We ran r2SCAN+rVV10 shifted to the HSE06 gap on RbCdCl2F [P4/mmm] and found that its long-wavelength index of refraction is 1.69, its electronic part of the relative permittivity (εel) is 2.85, its index of refraction at 589 nm is 1.71, its double refraction at long wavelengths is 0.077, its birefringence Δn at 589 nm is 0.085 and its Abbe number is 42. We ran r2SCAN shifted to the HSE06 gap on Cs2KFe(CN)6 [P21/c] and found that its long-wavelength index of refraction is 1.58, its electronic part of the relative permittivity (εel) is 2.49, its index of refraction at 589 nm is 1.60, its double refraction at long wavelengths is 0.010, its birefringence Δn at 589 nm is 0.011 and its Abbe number is 41. We ran r2SCAN shifted to the HSE06 gap on Al₂NiS₄ [Imma] and found that its long-wavelength index of refraction is 2.59, its electronic part of the relative permittivity (εel) is 6.70, its index of refraction at 589 nm is 2.92, its double refraction at long wavelengths is 0.034, its birefringence Δn at 589 nm is 0.140 and its direct-transition absorption onset at α = 1 × 10⁴ cm⁻¹ is 2.25 eV. When NpCdRa₂O₆ [Fm3̄m] is calculated with r2SCAN shifted to the HSE06 gap, the long-wavelength index of refraction is 2.09, the electronic part of the relative permittivity (εel) is 4.37, the index of refraction at 589 nm is 2.15, the Abbe number is 26, the direct-transition absorption onset at α = 1 × 10⁴ cm⁻¹ is 4.14 eV and the computed absorption onset relative to the band gap is 0.45 eV. We ran r2SCAN shifted to the HSE06 gap on CuAs₃O₈ [C2/m] and found that its long-wavelength index of refraction is 2.27, its electronic part of the relative permittivity (εel) is 5.15, its index of refraction at 589 nm is 1.93, its double refraction at long wavelengths is 0.397, its birefringence Δn at 589 nm is 1.286 and its direct-transition absorption onset at α = 1 × 10⁴ cm⁻¹ is 1.12 eV. We ran r2SCAN+rVV10 shifted to the HSE06 gap on CsCu2IBrCl [P21/m] and found that its long-wavelength index of refraction is 1.96, its electronic part of the relative permittivity (εel) is 3.84, its index of refraction at 589 nm is 2.02, its double refraction at long wavelengths is 0.055, its birefringence Δn at 589 nm is 0.068 and its Abbe number is 23. When Ca2TaVO6 [P21/c] is calculated with r2SCAN+U shifted to the HSE06 gap, the long-wavelength index of refraction is 2.10, the electronic part of the relative permittivity (εel) is 4.42, the index of refraction at 589 nm is 2.18, the double refraction at long wavelengths is 0.041, the birefringence Δn at 589 nm is 0.063 and the direct-transition absorption onset at α = 1 × 10⁴ cm⁻¹ is 2.85 eV. When Mo₂Sr₅P₇ [P1̄] is calculated with r2SCAN+rVV10 shifted to the HSE06 gap, the long-wavelength index of refraction is 3.36, the electronic part of the relative permittivity (εel) is 11.3, the index of refraction at 589 nm is 3.39, the double refraction at long wavelengths is 0.264, the birefringence Δn at 589 nm is 0.443 and the direct-transition absorption onset at α = 1 × 10⁴ cm⁻¹ is 1.09 eV. When Pd₂Se₃ [Cmcm] is calculated with r2SCAN+rVV10 shifted to the HSE06 gap, the long-wavelength index of refraction is 3.50, the electronic part of the relative permittivity (εel) is 12.3, the index of refraction at 589 nm is 4.19, the double refraction at long wavelengths is 0.317, the birefringence Δn at 589 nm is 1.823 and the direct-transition absorption onset at α = 1 × 10⁴ cm⁻¹ is 1.42 eV. We ran r2SCAN+rVV10 shifted to the HSE06 gap on C₅H₁₂ClGaO [P2₁/c] and found that its long-wavelength index of refraction is 1.56, its electronic part of the relative permittivity (εel) is 2.44, its index of refraction at 589 nm is 1.58, its double refraction at long wavelengths is 0.023, its birefringence Δn at 589 nm is 0.026 and its Abbe number is 56. When YCeTe₃ [Cmcm] is calculated with r2SCAN+rVV10 shifted to the HSE06 gap, the long-wavelength index of refraction is 3.00, the electronic part of the relative permittivity (εel) is 8.99, the index of refraction at 589 nm is 3.43, the double refraction at long wavelengths is 0.141, the birefringence Δn at 589 nm is 0.094 and the direct-transition absorption onset at α = 1 × 10⁴ cm⁻¹ is 1.26 eV. We ran r2SCAN+rVV10 shifted to the HSE06 gap on GaC3H7S2 [P-1] and found that its long-wavelength index of refraction is 1.86, its electronic part of the relative permittivity (εel) is 3.46, its index of refraction at 589 nm is 1.90, its double refraction at long wavelengths is 0.107, its birefringence Δn at 589 nm is 0.114 and its Abbe number is 34. When SnMnK₂Te₄ [I4̄2m] is calculated with r2SCAN+rVV10 shifted to the HSE06 gap, the long-wavelength index of refraction is 2.65, the electronic part of the relative permittivity (εel) is 7.02, the index of refraction at 589 nm is 3.26, the double refraction at long wavelengths is 0.349, the birefringence Δn at 589 nm is 0.743 and the direct-transition absorption onset at α = 1 × 10⁴ cm⁻¹ is 2.00 eV. When Ga₂SbS₄ [I4/m] is calculated with r2SCAN+rVV10 shifted to the HSE06 gap, the long-wavelength index of refraction is 2.70, the electronic part of the relative permittivity (εel) is 7.26, the index of refraction at 589 nm is 2.53, the double refraction at long wavelengths is 0.308, the birefringence Δn at 589 nm is 0.529 and the direct-transition absorption onset at α = 1 × 10⁴ cm⁻¹ is 1.81 eV. When Al₄Na₃KSe₆ [C2/m] is calculated with r2SCAN+rVV10 shifted to the HSE06 gap, the long-wavelength index of refraction is 2.28, the electronic part of the relative permittivity (εel) is 5.18, the index of refraction at 589 nm is 2.42, the double refraction at long wavelengths is 0.054, the birefringence Δn at 589 nm is 0.043 and the Abbe number is 11. When ErN₃O₉ [P2₁/c] is calculated with r2SCAN+rVV10 shifted to the HSE06 gap, the long-wavelength index of refraction is 1.70, the electronic part of the relative permittivity (εel) is 2.90, the index of refraction at 589 nm is 1.73, the double refraction at long wavelengths is 0.126, the birefringence Δn at 589 nm is 0.134 and the Abbe number is 39. When Cu₂RbCsSe₂ [P2₁/m] is calculated with r2SCAN+rVV10 shifted to the HSE06 gap, the long-wavelength index of refraction is 2.06, the electronic part of the relative permittivity (εel) is 4.25, the index of refraction at 589 nm is 2.24, the double refraction at long wavelengths is 0.400, the birefringence Δn at 589 nm is 0.670 and the direct-transition absorption onset at α = 1 × 10⁴ cm⁻¹ is 2.63 eV. We ran r2SCAN+U shifted to the HSE06 gap on CeCm(PO₄)₂ [I4̄m2] and found that its long-wavelength index of refraction is 1.72, its electronic part of the relative permittivity (εel) is 2.97, its index of refraction at 589 nm is 1.74, its double refraction at long wavelengths is 0.066, its birefringence Δn at 589 nm is 0.068 and its Abbe number is 78. When FeK₃Se₃ [P2₁/c] is calculated with r2SCAN+rVV10 shifted to the HSE06 gap, the long-wavelength index of refraction is 2.13, the electronic part of the relative permittivity (εel) is 4.53, the index of refraction at 589 nm is 2.39, the double refraction at long wavelengths is 0.104, the birefringence Δn at 589 nm is 0.191 and the direct-transition absorption onset at α = 1 × 10⁴ cm⁻¹ is 2.46 eV. When Ba2Mg2B2TeO10 [Cmce] is calculated with r2SCAN shifted to the HSE06 gap, the long-wavelength index of refraction is 1.78, the electronic part of the relative permittivity (εel) is 3.17, the index of refraction at 589 nm is 1.80, the double refraction at long wavelengths is 0.031, the birefringence Δn at 589 nm is 0.033 and the Abbe number is 55. When AgMnO₄ (silver(I) permanganate) [P2₁/c] is calculated with r2SCAN shifted to the HSE06 gap, the long-wavelength index of refraction is 2.99, the electronic part of the relative permittivity (εel) is 8.92, the index of refraction at 589 nm is 3.54, the double refraction at long wavelengths is 0.298, the birefringence Δn at 589 nm is 1.102 and the direct-transition absorption onset at α = 1 × 10⁴ cm⁻¹ is 1.48 eV. We ran r2SCAN+rVV10 shifted to the HSE06 gap on InSbSeS₂ [P2₁/m] and found that its long-wavelength index of refraction is 3.14, its electronic part of the relative permittivity (εel) is 9.88, its index of refraction at 589 nm is 4.10, its double refraction at long wavelengths is 0.363, its birefringence Δn at 589 nm is 1.269 and its direct-transition absorption onset at α = 1 × 10⁴ cm⁻¹ is 1.91 eV. We ran r2SCAN+U shifted to the HSE06 gap on AcCr₃B₄O₁₂ [R32] and found that its long-wavelength index of refraction is 1.89, its electronic part of the relative permittivity (εel) is 3.57, its index of refraction at 589 nm is 1.92, its double refraction at long wavelengths is 0.078, its birefringence Δn at 589 nm is 0.084 and its Abbe number is 42. We ran r2SCAN shifted to the HSE06 gap on PuPaMg₂O₈ [Cmmm] and found that its long-wavelength index of refraction is 2.20, its electronic part of the relative permittivity (εel) is 4.84, its index of refraction at 589 nm is 2.34, its double refraction at long wavelengths is 0.315, its birefringence Δn at 589 nm is 0.396 and its direct-transition absorption onset at α = 1 × 10⁴ cm⁻¹ is 2.44 eV. When quadruple perovskite Fe₄Cu₃EuO₁₂ is calculated with r2SCAN+U shifted to the HSE06 gap, the long-wavelength index of refraction is 2.74, the electronic part of the relative permittivity (εel) is 7.53, the index of refraction at 589 nm is 3.39, the direct-transition absorption onset at α = 1 × 10⁴ cm⁻¹ is 2.00 eV, the computed absorption onset relative to the band gap is 0.00 eV and the direct-transition absorption onset at α = 10 × 10⁴ cm⁻¹ is 2.08 eV. When CsSH (cesium hydrogen sulfide) [I4/m] is calculated with r2SCAN+rVV10 shifted to the HSE06 gap, the long-wavelength index of refraction is 1.84, the electronic part of the relative permittivity (εel) is 3.39, the index of refraction at 589 nm is 1.88, the double refraction at long wavelengths is 0.052, the birefringence Δn at 589 nm is 0.058 and the Abbe number is 28. When Tl₃Cs₃GeBr₈ [R3̄m] is calculated with r2SCAN+rVV10 shifted to the HSE06 gap, the long-wavelength index of refraction is 1.89, the electronic part of the relative permittivity (εel) is 3.57, the index of refraction at 589 nm is 1.96, the double refraction at long wavelengths is 0.004, the birefringence Δn at 589 nm is 0.003 and the Abbe number is 18. When SrV₂O₁₀As₂ [P2₁2₁2₁] is calculated with r2SCAN+U shifted to the HSE06 gap, the long-wavelength index of refraction is 1.94, the electronic part of the relative permittivity (εel) is 3.76, the index of refraction at 589 nm is 2.00, the double refraction at long wavelengths is 0.104, the birefringence Δn at 589 nm is 0.134 and the Abbe number is 18. When RbInI4 [R3c] is calculated with r2SCAN shifted to the HSE06 gap+SOC, the long-wavelength index of refraction is 1.96, the electronic part of the relative permittivity (εel) is 3.84, the index of refraction at 589 nm is 2.05, the double refraction at long wavelengths is 0.012, the birefringence Δn at 589 nm is 0.019 and the Abbe number is 13. When Ba4Ta2O9 [C2/c] is calculated with r2SCAN shifted to the HSE06 gap, the long-wavelength index of refraction is 1.97, the electronic part of the relative permittivity (εel) is 3.89, the index of refraction at 589 nm is 2.01, the double refraction at long wavelengths is 0.039, the birefringence Δn at 589 nm is 0.042 and the Abbe number is 36. We ran r2SCAN shifted to the HSE06 gap on Mg₂NF [R3̄m] and found that its long-wavelength index of refraction is 1.83, its electronic part of the relative permittivity (εel) is 3.35, its index of refraction at 589 nm is 1.95, its double refraction at long wavelengths is 0.082, its birefringence Δn at 589 nm is 0.006 and its direct-transition absorption onset at α = 1 × 10⁴ cm⁻¹ is 2.09 eV. We ran r2SCAN shifted to the HSE06 gap on LiAcBiH [P3m1] and found that its long-wavelength index of refraction is 3.24, its electronic part of the relative permittivity (εel) is 10.5, its index of refraction at 589 nm is 4.03, its double refraction at long wavelengths is 0.115, its birefringence Δn at 589 nm is 0.139 and its direct-transition absorption onset at α = 1 × 10⁴ cm⁻¹ is 2.26 eV.